DFT-r2SCAN predicts that ZrNi5 in P6/mmm has a real dielectric function ε_1(633 nm) of -11 and an imaginary relative permittivity (2nk) at 633 nm of 25.
DFT-r2SCAN gives double perovskite neodymium magnesium titanate (600 K) an a-axis phonon thermal conductivity κ_ph of 3.1 W/m-K, a κ_L,b of 2.6 W/m-K and a lattice thermal conductivity along the c axis of 3.2 W/m-K.
HSE06 with spin–orbit coupling predicts that hole transport in double perovskite Ca₂AlTaO₆ has a thermopower S with 1e+18 carriers/cm³ at 600 K of 859 μV/K, a thermopower S with 1e+19 carriers/cm³ at 600 K of 660 μV/K, a thermopower S with 1e+20 carriers/cm³ at 600 K of 462 μV/K and a thermopower S with 1e+21 carriers/cm³ at 600 K of 267 μV/K.
DFT-PBEsol gives Cu1 Pd1 in P4/mmm, #123 (lattice parameters set to AuCu values) a density of states N(E) averaged over approximately E_F ± 0.2 eV of 0.678 states/eV per atom and an average Fermi velocity of 4.677 10⁵ m/s.
r2SCAN+rVV10 gives the Hf₃Ge(100)/Cu(100) interface a W_sep of 3.51 J/m², a smallest cross-interface atomic separation of 2.48 Å and a work function difference (Hf₃Ge minus Cu) of -0.88 eV.
DFT-PBEsol gives Al2 Ga3 In1 Sb6 in Cm, #8 a lowest ω_opt(Γ) (< 0 if imaginary) of 31.92 1/cm.
DFT-r2SCAN predicts that Cu2 Pd9 Zn1 in P4/mmm, #123 has a L* of 85, a CIELAB a* of 1, a CIELAB yellow-blue coordinate b* of 2 and a CIELAB chroma C* of 3.
DFT-r2SCAN predicts that the (112̄0) vanadium monosulfide surface in P6₃/mmc, #194 (S termination above V) has an occupied surface-state energy referenced to the valence band top of 0.10 eV, an offset of the empty surface band minimum below the bulk CBM of 0.46 eV and a direction-averaged surface stress (tensile positive) of 0.6 N/m.
r2SCAN+rVV10 with HSE06 band edges gives the MgF₂(101)/Pb₂O₃(102̄) heterojunction a valence band offset (MgF₂ relative to Pb₂O₃) of -3.36 eV and a conduction band offset (MgF₂ relative to Pb₂O₃) of 4.28 eV.
DFT-r2SCAN gives Bi1 Pd2 Pt1 in Pmma, #51 a Drude plasma energy ħΩ_p of 2.82 eV, a v_F,rms of 3.70 ×10⁵ m/s, a ρλ of 25.2 ×10⁻¹⁶ Ω m², a lowest plasma frequency ω_p of 2.53 eV, a largest principal plasma frequency of 3.09 eV and an electrical resistivity times electron mean free path (ρ·λ) for transport along the best axis of 22.5 ×10⁻¹⁶ Ω m².
r2SCAN+rVV10 gives Ba2 Ga1 Ge1 P1 in P2₁/m, #11 a ΔE_hull of 49 meV per atom, a crystal binding energy relative to isolated atoms of 3.89 eV per atom and a D_calc of 4.65 g/cm3.
DFT-r2SCAN predicts that YAu2Cd in Fm-3m has an Y 4d PDOS at E_F (states/eV/Y atom) of 1.02, an Au 5d PDOS at E_F (states/eV/Au atom) of 0.069 and a Cd 4d PDOS at E_F (states/eV/Cd atom) of 0.008.
PBEsol0 gives ordered Hf₀.₅Zr₀.₅SnS₄ in P2/m, #10 ([100], [010] shear strain component = +4.5%) a computed minimum direct band gap of 2.224 eV.
r2SCAN+U shifted to the HSE06 gap predicts that orthorhombic neodymium cobaltite in Pnma, #62 has a long-wavelength index of refraction of 2.41, an electronic dielectric constant of 5.81, a refractive index n (λ = 589 nm) of 2.57, a long-wavelength Δn of 0.035, a 589 nm birefringence of 0.044 and an Abbe value of 9.9.
DFT-r2SCAN gives Cr1 N1 Pt1 V2 in P4/mmm, #123 a real dielectric function ε_1(633 nm) of 0.27 and an imaginary relative permittivity (2nk) at 633 nm of 25.
r2SCAN+rVV10 predicts that As2 Ge1 Sr2 in P2₁/c, #14 has a hole eff. mass (13° from ab-plane normal) of 0.74 m_0, a hole effective mass m_h* at 13° from [100] of 1.4 m_0 and a m_h* (∥ b) of 2.8 m_0.